Simulation summary

formula; symmetry; method; result
MnSi; Pm-3m, cubic; optB88-vdW; "cell volume V 22.32 Å³; number of formula units Z 1"
ordered Sc0.5Ga0.5N; R-3m, rhombohedral; DFT-LDA; "volume of the conventional unit cell (hexagonal axes) 120.5 Å³; number of atoms in the cell 12"
PbCaTiSnO6; F-43m, cubic; DFT (PBEsol); "unit-cell volume (Z = 4) 500.0 Å³; volume per atom 12.50 Å³"
Hf2C; P-3m1; vdW-DF2; "unit cell volume 51.42 Å³; number of atoms in the cell 3"